Computed values

Q: What does r²SCAN with HSE06 band edges give for Mn on Mg's site in CaMg3(CO3)4 in R32 (in the growth that favours it most)?
A: The E_f(q = +2, E_F = E_VBM) is -2.99 eV, the E_f(q = +1, E_F = E_VBM) is -2.08 eV, the E_f(q = 0, E_F = E_VBM) is 0.02 eV and the E_f(q = -1, E_F = E_VBM) is 6.26 eV.

Q: What does r²SCAN with HSE06 band edges give for an Al_Zn center in kesterite Ag2ZnSnS4 (at the chemical potential limit most favorable to the defect)?
A: The E_f(q = +1, E_F = E_VBM) is -0.70 eV, the E_f(q = 0, E_F = E_VBM) is 0.90 eV and the E_f(q = -1, E_F = E_VBM) is 3.00 eV.

Task: estimate the r²SCAN with HSE06 band edges result for a Mg_Al center in Al2 In1 P3 in Cc (4a site, fractional coordinates 0.0, 0.25, 0.5, growth limit where the defect forms most readily).
Answer: E_f(q = 0, E_F = E_VBM) 1.65 eV and E_f(q = -1, E_F = E_VBM) 1.72 eV

Task: estimate the r²SCAN with HSE06 band edges result for a V_Zn center in orthorhombic ZnTa2O6 (at the chemical potential limit most favorable to the defect).
Answer: E_f(q = +4, E_F = E_VBM) 0.44 eV, E_f(q = +3, E_F = E_VBM) 0.08 eV, E_f(q = +1, E_F = E_VBM) 2.80 eV, E_f(q = 0, E_F = E_VBM) 4.41 eV and E_f(q = -2, E_F = E_VBM) 6.01 eV

Q: What does r²SCAN+rVV10 with HSE06 band edges give for Al vacancy in Mg2Al2Se5 in P-3m1 (in the growth that favours it most)?
A: The E_f(q = +1, E_F = E_VBM) is 1.02 eV, the E_f(q = 0, E_F = E_VBM) is 1.76 eV, the E_f(q = -1, E_F = E_VBM) is 2.29 eV, the E_f(q = -2, E_F = E_VBM) is 3.20 eV and the E_f(q = -3, E_F = E_VBM) is 4.28 eV.

Q: What does r²SCAN+rVV10 with HSE06 band edges give for S on Sb's site in SbPS4 in P-1 (site 2i at 0.14 0.98 0.34, in the growth that favours it most)?
A: The E_f(q = +1, E_F = E_VBM) is 0.30 eV, the E_f(q = 0, E_F = E_VBM) is 1.11 eV and the E_f(q = -1, E_F = E_VBM) is 1.94 eV.

Task: estimate the r²SCAN with HSE06 band edges result for N on S's site in AgCd2AlS4 in I-42m (in the growth that favours it most).
Answer: E_f(q = +2, E_F = E_VBM) 3.39 eV, E_f(q = 0, E_F = E_VBM) 3.43 eV and E_f(q = -1, E_F = E_VBM) 4.33 eV

Q: What does r²SCAN with HSE06 band edges give for a V_Bi center in Bi4 Cu4 S9 in Pnma (growth environment most conducive to this defect, lattice site 4c (0.41, 0.25, 0.9)) (remark: further charges may be stable)?
A: The E_f(q = -3, E_F = E_VBM) is 3.14 eV.

Task: estimate the r²SCAN with HSE06 band edges result for interstitial H in ZrRhSb in F-43m (in the growth that favours it most).
Answer: E_f(q = +1, E_F = E_VBM) 0.91 eV and E_f(q = -1, E_F = E_VBM) 2.94 eV

Task: estimate the r²SCAN with HSE06 band edges result for Se vacancy in BaB2Se6 in Cmce (site 16g at 0.21 0.19 0.59, in the growth that favours it most) (remark: further charges may be stable).
Answer: E_f(q = +2, E_F = E_VBM) 0.80 eV, E_f(q = +1, E_F = E_VBM) 0.77 eV and E_f(q = 0, E_F = E_VBM) 1.07 eV

Task: estimate the r²SCAN with HSE06 band edges result for a P_i center in chalcopyrite Ga2AsP (at the chemical potential limit most favorable to the defect).
Answer: E_f(q = +1, E_F = E_VBM) 2.79 eV, E_f(q = 0, E_F = E_VBM) 3.59 eV and E_f(q = -1, E_F = E_VBM) 4.57 eV

Q: What does r²SCAN+rVV10 with HSE06 band edges give for a V_As center in anorpiment (As2S3) (2i site at (0.06, 0.14, 0.33), under the growth conditions most favorable for the defect)?
A: The E_f(q = +1, E_F = E_VBM) is 0.49 eV, the E_f(q = 0, E_F = E_VBM) is 1.34 eV, the E_f(q = -1, E_F = E_VBM) is 2.29 eV and the E_f(q = -3, E_F = E_VBM) is 6.72 eV.

Q: What does r²SCAN with HSE06 band edges give for N vacancy in LaMg2NbN4 in Pmn21 (site 4b at 0.22 0.66 0.61, in the growth that favours it most) (remark: further charges may be stable)?
A: The E_f(q = +3, E_F = E_VBM) is -2.00 eV, the E_f(q = +2, E_F = E_VBM) is -1.88 eV, the E_f(q = +1, E_F = E_VBM) is -0.84 eV, the E_f(q = 0, E_F = E_VBM) is 1.95 eV, the E_f(q = -1, E_F = E_VBM) is 5.20 eV and the E_f(q = -2, E_F = E_VBM) is 8.79 eV.

Task: estimate the r²SCAN+rVV10 with HSE06 band edges result for a Te_i center in Ge1 Sc2 Te4 in C2/m (at the chemical potential limit most favorable to the defect) (remark: further charges may be stable).
Answer: E_f(q = 0, E_F = E_VBM) 1.85 eV and E_f(q = -2, E_F = E_VBM) 4.39 eV

Q: What does r²SCAN with HSE06 band edges give for an O_S center in 4H-ZnS (Wyckoff 2b, x = 1/3, y = 2/3, z = 0.44, at the chemical potential limit most favourable to the defect)?
A: The E_f(q = 0, E_F = E_VBM) is 0.61 eV, the E_f(q = -1, E_F = E_VBM) is 4.14 eV and the E_f(q = -2, E_F = E_VBM) is 7.86 eV.

Task: estimate the r²SCAN with HSE06 band edges result for a K_Ba center in Ba1 O7 P2 Zn1 in P-1 (at the chemical potential limit most favorable to the defect) (remark: further charges may be stable).
Answer: E_f(q = 0, E_F = E_VBM) 1.26 eV and E_f(q = -1, E_F = E_VBM) 2.75 eV

Q: What does r²SCAN+rVV10 with HSE06 band edges give for a V_S center in S3 Sn1 Zr1 in Pnma (growth environment most conducive to this defect, lattice site 4c (0.27, 0.25, 0.22)) (remark: further charges may be stable)?
A: The E_f(q = +2, E_F = E_VBM) is -0.12 eV, the E_f(q = +1, E_F = E_VBM) is 0.72 eV and the E_f(q = 0, E_F = E_VBM) is 1.73 eV.

Task: estimate the r²SCAN with HSE06 band edges result for a Mg_Al center in CNAS (Ca3Al3NbSi2O14) (at the chemical potential limit most favorable to the defect).
Answer: E_f(q = +2, E_F = E_VBM) 1.67 eV, E_f(q = +1, E_F = E_VBM) 2.00 eV, E_f(q = 0, E_F = E_VBM) 2.01 eV and E_f(q = -1, E_F = E_VBM) 3.43 eV

Task: estimate the r²SCAN with HSE06 band edges result for a La_Sr center in Al2 Ge1 O6 Sr1 in C2/c (at the chemical potential limit most favorable to the defect) (remark: further charges may be stable).
Answer: E_f(q = +1, E_F = E_VBM) -2.98 eV

Task: estimate the r²SCAN with HSE06 band edges result for an Y_La center in bixbyite La2O3 (8a site, fractional coordinates 0, 0, 0, growth limit where the defect forms most readily).
Answer: E_f(q = +1, E_F = E_VBM) -0.29 eV and E_f(q = 0, E_F = E_VBM) 0.26 eV

Q: What does r²SCAN with HSE06 band edges give for N on O's site in Y3ScO6 in Cmc21 (site 4a at 0 0.48 0.83, in the growth that favours it most)?
A: The E_f(q = +3, E_F = E_VBM) is -1.16 eV, the E_f(q = +2, E_F = E_VBM) is -0.59 eV, the E_f(q = 0, E_F = E_VBM) is 1.87 eV and the E_f(q = -1, E_F = E_VBM) is 3.96 eV.

Task: estimate the r²SCAN+rVV10 with HSE06 band edges result for a Te_i center in Hg1 Mg2 Te3 in Cc (at the chemical potential limit most favorable to the defect) (remark: further charges may be stable).
Answer: E_f(q = -2, E_F = E_VBM) 6.12 eV

Q: What does r²SCAN+rVV10 with HSE06 band edges give for a H_i center in Cd1 Hg1 Se1 Te1 in R3m (at the chemical potential limit most favorable to the defect)?
A: The E_f(q = +1, E_F = E_VBM) is 1.01 eV and the E_f(q = 0, E_F = E_VBM) is 1.41 eV.

Q: What does r²SCAN with HSE06 band edges give for a Ti_Ta center in B-Ta2O5 (at the chemical potential limit most favorable to the defect)?
A: The E_f(q = -1, E_F = E_VBM) is 2.92 eV and the E_f(q = -2, E_F = E_VBM) is 7.30 eV.